Computed values

r2SCAN+rVV10 gives NiTe2/single-layer GaS an unrelaxed work of separation W_sep of 0.235 J/m², an interfacial spacing of 3.561 Å, a work function Φ of the contact of 4.653 eV and a shift of the vacuum level caused by the 2D overlayer of -0.128 eV.

r2SCAN+rVV10 gives monolayer SnS2 on Au(110) an unrelaxed work of separation W_sep of 0.855 J/m², an interfacial spacing of 2.25 Å, a work function Φ of the contact of 5.04 eV and a shift of the vacuum level caused by the 2D overlayer of 0.0772 eV.

r2SCAN+rVV10 predicts that NbS2/single-layer PtTe2 has an unrelaxed work of separation W_sep of 0.406 J/m², an interfacial spacing of 3.08 Å, a work function Φ of the contact of 6.28 eV and a shift of the vacuum level caused by the 2D overlayer of -1.43 eV.

r2SCAN+rVV10 gives Ti2CCl2/single-layer MoSSe (Se side down) an unrelaxed work of separation W_sep of 0.303 J/m², an interfacial spacing of 3.29 Å, a work function Φ of the contact of 4.621 eV and a shift of the vacuum level caused by the 2D overlayer of 0.876 eV.